DFT-r2SCAN predicts that orthorhombic Ca2RuPdSn4 (space group Amm2) has a Ca 3d partial density of states at the Fermi level per eV per Ca atom of 0.26, a Ru 4d partial density of states at the Fermi level per eV per Ru atom of 0.82, a Pd 4d partial density of states at the Fermi level per eV per Pd atom of 0.15, a Sn 5s partial density of states at the Fermi level per eV per Sn atom of 0.053 and a Sn 5p partial density of states at the Fermi level per eV per Sn atom of 0.30. B3LYP predicts that cubic LiScNiSi (space group F-43m) has a shear modulus (VRH average) of 70.42 GPa, an isotropic Young's modulus in the Voigt–Reuss–Hill (VRH) scheme of 173.8 GPa, an elastic stiffness coefficient c11 of 179.7 GPa, an elastic stiffness coefficient c12 of 73.72 GPa, an elastic stiffness coefficient c44 of 85.16 GPa and a Poisson's ratio (Voigt–Reuss–Hill average) of 0.234. r2SCAN+rVV10 predicts that rhombohedral Li4Pm3TmTe8 (space group R-3m) has a density of states effective mass for electrons of 0.62 m0, an electron effective density of states (Nc) at 300 K of 1.2e+19 per cm³, an energy offset of the second conduction band from the first of 0.03 eV, a hole effective mass m_h* of 0.54 m0, a hole density-of-states effective mass of 1.2 m0 and a N_V (300 K) of 3.3e+19 per cm³. DFT-r2SCAN predicts that hexagonal Hf6Ga2Al (space group P-62m) has a CIELAB lightness of 79, a CIELAB a* (+ red, − green) of -9, a b* coordinate in CIELAB colour space of 9 and a chroma in the CIE L*a*b* colour space of 13. DFT-r2SCAN gives zircon-type YCrO4 a maximum magnetic moment on an individual atom of 0.80 μ_B, a net magnetization of 0.15 T and an energetic preference for ferromagnetism over the lowest-lying alternative ordering of 16 meV per magnetic atom. DFT-HSE06 gives a neutral interstitial F atom (F_{i}) in tetragonal NaGaGeO4 (space group I-4) (cell size N_atoms = 35) a maximum change in position of a host atom of 0.586 Å. DFT-r2SCAN predicts that tetragonal LaRhIrSnP (space group P4/nmm) has an unscreened free-electron (Drude) plasma energy of 3.58 eV, a minimum unscreened ħω_p over polarizations of 2.54 eV, a first (lowest) plasmon energy of 15.41 eV, a solar energy absorption of an opaque layer of 49 %, a visible transmittance T_vis at a film thickness of 10 nm of 26 % and a bandwidth of hyperbolic dispersion of 0.00 eV. r2SCAN+rVV10 gives a 2D sheet of orthorhombic InPbClI2 (space group Cmcm) (3-layer-thick film) an average electron effective mass of 0.45 m0. r2SCAN+rVV10 predicts that Cs2LiPaSe4 (space group P2/m) has an average electron effective mass of 8.20 m0. DFT-HSE06 predicts that P-4m2 AlInAs2(100) [zincblende (110)] on F-43m CdS(110) (remark: not checked against measurements) has a valence band offset E_v(AlInAs2) − E_v(CdS) of 1.43 eV and a conduction band offset E_c(AlInAs2) − E_c(CdS) of 0.74 eV. DFT-r2SCAN gives cubic CuAlCr4S8 (space group F-43m) a magnetic moment per atom of 0.00 μ_B/atom. DFT-r2SCAN predicts that orthorhombic AmPN3 (space group C2221) has an intraband plasma frequency of 0.33 eV, a square root of the mean-square Fermi velocity of 0.88 ×10⁵ m/s, a ρ_0 × λ of 445 ×10⁻¹⁶ Ω m², a lowest plasma frequency ω_p of 0.19 eV, a max. plasma freq. of 0.38 eV and a ρ × λ (best axis) of 327 ×10⁻¹⁶ Ω m². DFT-r2SCAN gives Y2Ga2Ge (space group C2/m) a CIELAB lightness of 75, a CIELAB a* (+ red, − green) of 0.00, a b* coordinate in CIELAB colour space of 1 and a chroma in the CIE L*a*b* colour space of 1. Boltzmann equation in the hybrid HSE06 gives BeZn8As6 (space group Cmm2) (temperature: 300) an average lattice thermal conductivity at 300 K from the Boltzmann transport equation (HSE06) of 1.61 W/m·K, a mode-averaged phonon linewidth normalized by frequency at 300 K with the HSE06 hybrid functional of 5.2 % and an off-diagonal share of the phonon thermal conductivity at 300 K calculated with HSE06 of 23 %. r2SCAN+rVV10 with HSE06 band edges gives a Mo interstitial (Mo_{i}) in molybdenite (MoS2) (space group P63/mmc) (remark: further charges may be stable) an E(2+/3+) - E_VBM of 0.27 eV, an E_CBM - E(2+/3+) of 1.20 eV, an E(+/2+) - E_VBM of 0.65 eV, an E_CBM - E(+/2+) of 0.82 eV, an E(-/+) - E_VBM of 1.10 eV and an E_CBM - E(-/+) of 0.37 eV. DFT-r2SCAN gives hexagonal ZrAgIn (space group P63/mmc) a bandwidth of hyperbolic dispersion of 0.00 eV and an average imaginary part of the interband relative permittivity (800–2500 nm) of 21.